{"formula": "HfNa8Sb4", "sg": "Fd-3m", "xc": "r2SCAN+rVV10", "energy above the convex hull [meV atom⁻¹]": 0.0, "atomization energy per atom [eV per atom]": 2.66, "theoretical density [g/cm^3]": 3.57, "DFT+SOC formation energy [eV per atom]": -0.586}
{"formula": "C20H34N2NiO4P2S4", "sg": "P-1", "xc": "r2SCAN+rVV10", "energy above the convex hull [meV atom⁻¹]": 137, "atomization energy per atom [eV per atom]": 4.45, "theoretical density [g/cm^3]": 1.53}
{"formula": "Cu2K2TeO6", "sg": "C2/m", "xc": "DFT-r2SCAN", "energy above the convex hull [meV atom⁻¹]": 16, "atomization energy per atom [eV per atom]": 3.87, "theoretical density [g/cm^3]": 4.53, "DFT+SOC formation energy [eV per atom]": -1.250}
{"formula": "KTlB2Br8", "sg": "R-3", "xc": "r2SCAN+rVV10", "energy above the convex hull [meV atom⁻¹]": 6, "atomization energy per atom [eV per atom]": 3.19, "theoretical density [g/cm^3]": 4.24, "DFT+SOC formation energy [eV per atom]": -0.859}
{"formula": "RhRb3Cl7", "sg": "P4/mbm", "xc": "r2SCAN+rVV10", "energy above the convex hull [meV atom⁻¹]": 44, "atomization energy per atom [eV per atom]": 3.22, "theoretical density [g/cm^3]": 3.23}
{"formula": "WCrTlO6", "sg": "P312", "xc": "r2SCAN+U", "energy above the convex hull [meV atom⁻¹]": 31, "theoretical density [g/cm^3]": 8.29}
{"formula": "PuCl4F", "sg": "I4/m", "xc": "r2SCAN+rVV10", "energy above the convex hull [meV atom⁻¹]": 121, "atomization energy per atom [eV per atom]": 3.71, "theoretical density [g/cm^3]": 4.20, "DFT+SOC formation energy [eV per atom]": -2.120}
{"formula": "NpHgS2", "sg": "P-3m1", "xc": "r2SCAN+rVV10", "energy above the convex hull [meV atom⁻¹]": 178, "atomization energy per atom [eV per atom]": 4.20, "theoretical density [g/cm^3]": 7.37, "DFT+SOC formation energy [eV per atom]": -1.176}
{"formula": "Pu3CeTl4Se8", "sg": "R-3m", "xc": "r2SCAN+rVV10", "energy above the convex hull [meV atom⁻¹]": 0.0, "atomization energy per atom [eV per atom]": 4.35, "theoretical density [g/cm^3]": 8.00, "DFT+SOC formation energy [eV per atom]": -1.392}
{"formula": "Rb3ZrSe3", "sg": "C2/m", "xc": "r2SCAN+rVV10", "energy above the convex hull [meV atom⁻¹]": 35, "atomization energy per atom [eV per atom]": 3.80, "theoretical density [g/cm^3]": 3.78}
{"formula": "PtCs4Te", "sg": "P4/mmm", "xc": "DFT-r2SCAN", "energy above the convex hull [meV atom⁻¹]": 37, "atomization energy per atom [eV per atom]": 2.44, "theoretical density [g/cm^3]": 4.54, "DFT+SOC formation energy [eV per atom]": -0.622}
{"formula": "Lu2NCl3", "sg": "C2/m", "xc": "r2SCAN+rVV10", "energy above the convex hull [meV atom⁻¹]": 14, "atomization energy per atom [eV per atom]": 5.44, "theoretical density [g/cm^3]": 6.18}